{"compound": "LaNiPbH₂", "space_group": "#194", "method": "r2SCAN, with a core hole", "mean Ni 2p3/2 binding energy with a core hole [eV]": 852.57, "range of the Ni 2p3/2 binding energies over the sites [eV]": 0.00}